First-principles data

r2SCAN meta-GGA run on orthorhombic NaBO2 [Pnma, orthorhombic] finished: volume of the unit cell = 205.8 Å³, number of atoms in the cell = 16
GGA-PBEsol run on Sr2PtCd3Al4 [P-4m2] finished: cell volume (10 atoms) = 223.2 Å³
r²SCAN-L run on tetragonal Ru2Ga3 [I4/mmm, tetragonal] finished: unit-cell volume = 140.0 Å³, number of formula units Z = 2
r2SCAN meta-GGA run on orthorhombic Zr15Ni16Sn14Sb2 [Fmm2, orthorhombic] finished: unit cell volume (Z = 4) = 3643 Å³, volume per atom = 19.38 Å³
r2SCAN meta-GGA run on rhombohedral TiZrCN [R3m, rhombohedral] finished: unit-cell volume (hexagonal axes, Z = 3) = 134.5 Å³
r2SCAN meta-GGA run on cubic TiIrCuGa [F-43m, cubic] finished: volume of the unit cell (Z = 4) = 223.4 Å³
r2SCAN meta-GGA run on monoclinic Fe3Co2PtNi6 [Pm, monoclinic] finished: unit cell volume = 136.5 Å³, number of atoms in the cell = 12
r2SCAN meta-GGA run on monoclinic W3MoGeSi7 [Cm, monoclinic] finished: unit cell volume = 326.9 Å³, number of formula units Z = 2, volume per atom = 13.62 Å³
r²SCAN+U run on monoclinic TiV3O9 [C2/m, monoclinic] finished: unit cell volume = 619.8 Å³, number of formula units Z = 4
GGA-PBEsol run on cubic Sc3BiO [Pm-3m, cubic] finished: unit cell volume (Z = 1) = 88.02 Å³, volume per atom = 17.60 Å³
r2SCAN meta-GGA run on hexagonal NaBeP [P-6m2, hexagonal] finished: unit cell volume (Z = 1) = 52.02 Å³
PET-MAD-S 1.6 (machine-learned potential) run on tetragonal Ba4MgIn [P4/mmm, tetragonal] finished: volume of the unit cell (6 atoms) = 290.2 Å³